DFT results

formula  symmetry  method  remark  result
TbBS3  Pna21  r2SCAN  signs depend on the cell's orientation  piezoelectric strain coefficient (d15) -7.4 pC/N; piezoelectric strain coefficient (d24) -3.4 pC/N; piezoelectric strain coefficient (d31) -0.4 pC/N; piezoelectric strain coefficient (d32) -2.6 pC/N; piezoelectric strain coefficient (d33) 0.3 pC/N
CsIO3  Pmn21  r2SCAN  signs depend on the cell's orientation  piezoelectric strain coefficient (d15) -42.9 pC/N; piezoelectric strain coefficient (d24) -8.7 pC/N; piezoelectric strain coefficient (d31) -7.9 pC/N; piezoelectric strain coefficient (d32) 8.8 pC/N; piezoelectric strain coefficient (d33) -16.9 pC/N
Rh4GaLiO8  F-43m, no. 216  r2SCAN  signs depend on the cell's orientation  piezoelectric strain coefficient (d14) -0.7 pC/N
MnTiS3O12  R3c, no. 161  r²SCAN+U and HSE06  signs depend on the cell's orientation  piezoelectric strain coefficient (d15) -1.0 pC/N; piezoelectric strain coefficient (d22) 3.2 pC/N; piezoelectric strain coefficient (d31) -0.6 pC/N; piezoelectric strain coefficient (d33) 0.0 pC/N
MgCO3  P321  r2SCAN  signs depend on the cell's orientation  piezoelectric strain coefficient (d11) 0.5 pC/N; piezoelectric strain coefficient (d14) -0.2 pC/N
Rb6Si10O23  Amm2  r2SCAN  signs depend on the cell's orientation  piezoelectric strain coefficient (d15) 3.1 pC/N; piezoelectric strain coefficient (d24) -0.8 pC/N; piezoelectric strain coefficient (d31) 0.8 pC/N; piezoelectric strain coefficient (d32) -0.8 pC/N; piezoelectric strain coefficient (d33) -0.8 pC/N
Zn2SnSiP4  I-4  r2SCAN  signs depend on the cell's orientation  piezoelectric strain coefficient (d14) -0.1 pC/N; piezoelectric strain coefficient (d15) -0.2 pC/N; piezoelectric strain coefficient (d31) -0.5 pC/N; piezoelectric strain coefficient (d36) 0.4 pC/N
Au3NbTe4  P-43m  r²SCAN+rVV10 and r²SCAN  signs depend on the cell's orientation  piezoelectric strain coefficient (d14) -9.4 pC/N
MnGa2TeS3  P1  r²SCAN and HSE06  signs depend on the cell's orientation  piezoelectric strain coefficient (d31) -0.5 pC/N; piezoelectric strain coefficient (d32) 3.1 pC/N; piezoelectric strain coefficient (d33) -2.7 pC/N; piezoelectric strain coefficient (d34) 0.4 pC/N; piezoelectric strain coefficient (d35) -3.6 pC/N; piezoelectric strain coefficient (d36) 5.4 pC/N
PtTiSi  F-43m, no. 216  r2SCAN  signs depend on the cell's orientation  piezoelectric strain coefficient (d14) 3.0 pC/N
Cr3WP6O24  P1, no. 1  r²SCAN+U and HSE06  signs depend on the cell's orientation  piezoelectric strain coefficient (d11) 5.8 pC/N; piezoelectric strain coefficient (d12) 0.1 pC/N; piezoelectric strain coefficient (d13) -4.7 pC/N; piezoelectric strain coefficient (d14) -9.0 pC/N; piezoelectric strain coefficient (d15) -6.4 pC/N; piezoelectric strain coefficient (d16) 0.3 pC/N
CrBeCe3S7  P63, no. 173  r²SCAN+U and PBEsol+U  signs depend on the cell's orientation  piezoelectric strain coefficient (d14) -2.5 pC/N; piezoelectric strain coefficient (d15) 4.5 pC/N; piezoelectric strain coefficient (d31) 5.3 pC/N; piezoelectric strain coefficient (d33) -19.4 pC/N